{"formula": "BiPd2BaSb", "sg": "P2_1/m", "xc": "r²SCAN+rVV10", "spectral width of the hyperbolic regime [eV]": 0.00, "absorptive part ε2 of the interband dielectric function averaged from 800 to 2500 nm": 32}
{"formula": "ordered Zr0.5Ti0.5Nb2", "sg": "P2/m", "xc": "DFT-r2SCAN", "elastic constant C44 [GPa]": 22.6, "elastic constant C55 [GPa]": 35.4, "elastic constant C66 [GPa]": 51.2, "elastic constant C15 [GPa]": 4.9, "elastic constant C25 [GPa]": -14.7, "elastic constant C35 [GPa]": 0.1}
{"formula": "Ga2ZnTe3S", "sg": "P1", "xc": "r²SCAN and r²SCAN+rVV10", "ωLO,max [cm-1]": 340}
{"formula": "InSn2S4", "sg": "Cmmm", "xc": "DFT-r2SCAN", "plasma frequency ωp [eV]": 3.76, "√⟨v_F²⟩ [×10⁵ m/s]": 7.06, "product of resistivity and mean free path [×10⁻¹⁶ Ω m²]": 26.1, "plasma frequency along the direction where it is lowest [eV]": 3.52, "maximum Drude plasma frequency [eV]": 4.08, "best-axis ρλ [×10⁻¹⁶ Ω m²]": 21.7}
{"formula": "SrZnPH", "sg": "P4/nmm", "xc": "DFT-r2SCAN", "energy separation ΔE to the next valence band [eV]": 0.00}
{"formula": "Ta5Sb4", "sg": "I4/m", "xc": "DFT-r2SCAN", "shear modulus G [GPa]": 58.0, "modulus of elasticity in tension [GPa]": 148, "Poisson ratio": 0.28, "density [g cm⁻³]": 12.2, "modulus of hydrostatic compression [GPa]": 111, "universal elastic anisotropy index": 1.8}
{"formula": "GaTi7N2", "sg": "Fm-3m", "xc": "DFT-r2SCAN", "relative change in magnetic moment per unit volumetric strain, (dM/M)/(dV/V)": 0.33}
{"formula": "ZnCu2SiTe3S", "sg": "Cm", "case": "V_Te, 4b (0.12 0.24 0.73), allowed μi giving the lowest defect E_form", "xc": "r²SCAN with HSE06 band edges", "remark": "further charges may be stable", "defect formation energy E^f for a mid-gap Fermi level [eV]": 2.15}
{"formula": "VNbAs2", "sg": "Pnma", "xc": "DFT-r2SCAN", "V quadrupolar coupling constant CQ (absolute value) [MHz]": 2.92, "highest V NQR frequency [MHz]": 0.625}
{"formula": "HoCo2In", "sg": "Pmma", "xc": "DFT-r2SCAN", "plasma frequency ωp [eV]": 2.69, "√⟨v_F²⟩ [×10⁵ m/s]": 3.08, "product of resistivity and mean free path [×10⁻¹⁶ Ω m²]": 22.6, "plasma frequency along the direction where it is lowest [eV]": 1.22, "maximum Drude plasma frequency [eV]": 3.59, "best-axis ρλ [×10⁻¹⁶ Ω m²]": 14.1}
{"formula": "HgNa2F4 (001)", "sg": "C2/m", "case": "d_slab = 5.1 Å", "xc": "DFT-r2SCAN", "surface ionisation energy [eV]": 6.92}
{"formula": "chalcopyrite CuBSe2", "case": "(100) in-plane biaxial strain of +1%, no out-of-plane cell relaxation", "xc": "DFT-PBEsol", "directionally averaged hole effective mass (harmonic mean) [m_e]": 0.335, "median optical excitation energy [eV]": 4.401, "energy difference ΔE with respect to the unstrained lattice [meV per atom]": 2.187, "average in-plane stress (σxx + σyy)/2 (tensile > 0) [GPa]": 2.135}